Simulation summary

crystal	symmetry	method	result
As4Ge2Sr3	C2/c	r²SCAN	unit-cell volume 991.4 Å³; number of atoms in the cell 36
Mo5Ti3	Im-3m	TM	unit-cell volume 249.0 Å³; number of formula units Z 2